DFT results

Pu3CdRb2O12 [P-1] | r²SCAN+U | net spin moment μS from a spin-orbit calculation: 1.88 μB per formula unit
V3Hf3N [Fd-3m] | DFT-r2SCAN | net spin moment μS from a spin-orbit calculation: 0.28 μB per formula unit